DFT-r2SCAN run on La₂Ga₂Sn (space group #63) finished: elastic constant (C11) = 115 GPa, elastic constant (C12) = 32.3 GPa, elastic constant (C13) = 43.5 GPa, elastic constant (C22) = 141 GPa, elastic constant (C23) = 36.3 GPa, elastic constant (C33) = 97.8 GPa
r2SCAN+U run on Cr₃W(PO₄)₆ (space group #1) finished: elastic constant (C44) = 49.5 GPa, elastic constant (C55) = 48.1 GPa, elastic constant (C66) = 61.8 GPa, elastic constant (C14) = -1.8 GPa, elastic constant (C15) = 1.9 GPa, elastic constant (C16) = 0.1 GPa
r2SCAN+U run on cryolite-type sodium hexafluoroferrate finished: elastic constant (C44) = 28.1 GPa, elastic constant (C55) = 22.0 GPa, elastic constant (C66) = 30.6 GPa, elastic constant (C15) = -1.6 GPa, elastic constant (C25) = -3.8 GPa, elastic constant (C35) = 8.1 GPa
DFT-r2SCAN run on Ca₅Ga₆ (space group #65) finished: elastic constant (C44) = 27.5 GPa, elastic constant (C55) = 35.6 GPa, elastic constant (C66) = 34.9 GPa
DFT-r2SCAN run on NbRh₅Zn₄ (space group #123) finished: elastic constant (C11) = 204 GPa, elastic constant (C12) = 167 GPa, elastic constant (C13) = 183 GPa, elastic constant (C33) = 262 GPa, elastic constant (C44) = 88.4 GPa, elastic constant (C66) = 113 GPa
r2SCAN+rVV10 run on Y8CS3 (space group R-3m) finished: elastic constant (C11) = 126 GPa, elastic constant (C12) = 34.4 GPa, elastic constant (C13) = 33.1 GPa, elastic constant (C33) = 119 GPa, elastic constant (C44) = 19.6 GPa, elastic constant (C14) = 5.1 GPa
DFT-r2SCAN run on CaYCu₄Si₄ (space group #123) finished: elastic constant (C11) = 209 GPa, elastic constant (C12) = 45.3 GPa, elastic constant (C13) = 76.6 GPa, elastic constant (C33) = 207 GPa, elastic constant (C44) = 80.0 GPa, elastic constant (C66) = 57.9 GPa
r2SCAN+rVV10 run on BaLaCuSeS₂ (space group #63) (remark: elastically unstable) finished: elastic constant (C11) = 111 GPa, elastic constant (C12) = 36.5 GPa, elastic constant (C13) = 19.9 GPa, elastic constant (C22) = 62.4 GPa, elastic constant (C23) = 28.6 GPa, elastic constant (C33) = 91.7 GPa